Cs₂Li₂HfS₄ (C222, orthorhombic) | r2SCAN meta-GGA | volume of the conventional unit cell (18 atoms): 520.0 Å³ | volume per atom: 28.89 Å³
La₄Si₂TeS (R-3m, rhombohedral) | r2SCAN+rVV10 | volume of the unit cell (hexagonal axes): 723.6 Å³ | number of formula units Z: 3
CdAl₂Te₄ (I422, tetragonal) | PET-OMAD-S (machine-learned potential) | cell volume V: 405.9 Å³ | number of formula units Z: 2
Tl3NbSe4 (I-43m) | r2SCAN+rVV10 | volume of the conventional unit cell: 485.3 Å³ | number of atoms in the cell: 16
VWGe₂Si₂ (P4/mmm, tetragonal) | r2SCAN meta-GGA | cell volume (Z = 1): 83.18 Å³
Li₃Zn₃PS₃ (Cmc2₁, orthorhombic) | HSE06 hybrid DFT | unit-cell volume (Z = 4): 700.4 Å³
MgZr₂O₅ (Cmcm, orthorhombic) | DFT (PBEsol) | volume of the conventional unit cell: 425.7 Å³ | number of atoms in the cell: 32 | volume per atom: 13.30 Å³
FeSi-type RuGe | DFT (PBEsol) | cell volume V (8 atoms): 112.7 Å³